DFT results

Crystal; Space group; System; Method; Remark; Result
monoclinic Ca2Ni3O8; C2/m; -; r2SCAN+U + spin-orbit coupling; The undoped crystal's own electrons and holes change the coefficient by 10 μV/K or more up to 10¹⁹ per cm³ at 900 K, and the second set's often at heavier doping and lower temperature too. Those values hang on the gap, and on giving electrons and holes the same relaxation time. HSE06 gives these bands a gap of 2.47 eV; "electrical conductivity per relaxation time σ/τ of the undoped material in its most conductive direction at 600 K 0.00047 ×10¹⁸ per Ω m s; electrical conductivity per relaxation time σ/τ of the undoped material in its most conductive direction at 900 K 0.028 ×10¹⁸ per Ω m s; second-largest principal value of intrinsic σ/τ at 600 K 0.00031 ×10¹⁸ per Ω m s; second-largest principal value of intrinsic σ/τ at 900 K 0.017 ×10¹⁸ per Ω m s; lowest principal conductivity over scattering time at 600 K without doping 2.9e-05 ×10¹⁸ per Ω m s; lowest principal conductivity over scattering time at 900 K without doping 0.0020 ×10¹⁸ per Ω m s"
monoclinic barium metaniobate (BaNb2O6); C2/m; 600 K; DFT (r2SCAN); -; "κ-weighted median phonon group velocity for transport along the most conductive direction 2.3 km s⁻¹; median phonon scattering time for heat-carrying modes in the direction of best heat conduction 0.71 ps"